* Ba2FeO3Br in No. 129: HSE06 calculated minimum vertical gap between the valence and conduction bands 3.84 eV